formula	space group	case	method	remark	result	observed
PbTi3O7	P2_1/m	oxygen-site vacancy, crystallographic site 2e, x/a = 0.83, y/b = 0.25, z/c = 0.94	r2SCAN with HSE06 band edges	further charges may be stable	PL band width W(300 K) for hole capture by the 0 state 0.47 eV	-
PdAuZn4	C2/m	-	r2SCAN	-	lightness (L*) 89; CIELAB a* (+ red, − green) -1; CIELAB yellow-blue coordinate b* 10; CIELAB chroma 10	-
Sc2In3	P4/m	-	r2SCAN	-	bulk modulus (K) 68.7 GPa	-
pentavanadium octasulfide	C2/m	-	HSE06	-	calculated direct gap Eg^dir 1.14 eV	-
In0.375Al0.0625Ga0.5625P/Al0.625In0.375P heterojunction, pseudomorphic on GaAs0.8125P0.1875(001)	-	-	HSE06 + spin-orbit coupling	-	Ec(second layer) - Ec(first layer) -0.239 eV; Ev(first layer) - Ev(second layer) 0.288 eV; calculated band gap Eg of the first layer 2.143 eV; calculated band gap Eg of the second layer 2.192 eV	-
YTlSTe	R3m	-	HSE06	-	CBM effective mass 1.12 mₑ	-
Sn2ZrSe6	R-3	-	rVV10	-	mean atomic volume 27.0 Å3/atom	-
zinc oxide	I4/m	-	r2SCAN	-	E_form -1.52 eV atom⁻¹	ZnO (zincite, P63mc): formation enthalpy -348 kJ/mol (298 K)
RbLiPbCl4	P2_1/m	-	r2SCAN+rVV10	-	E_form -1.87 eV atom⁻¹	-
AuN2Te	P-1	-	r2SCAN+rVV10	-	stiffness coefficient c24 0.8 GPa; stiffness coefficient c25 0.0 GPa; stiffness coefficient c26 -1.2 GPa; stiffness coefficient c34 -0.1 GPa; stiffness coefficient c35 0.0 GPa; stiffness coefficient c36 -0.6 GPa	-
La6Au3N2	I4/mmm	-	r2SCAN	-	volume-normalised absorption cross-section of a small spherical particle in water over 400–700 nm 32 μm²/μm³; volume-normalised absorption cross-section of a small spherical particle in water over 700–1350 nm 8.1 μm²/μm³	-
LaZnAsSe	R-3m	-	r2SCAN+rVV10	-	electron effective mass in the ab plane 0.11 mₑ	-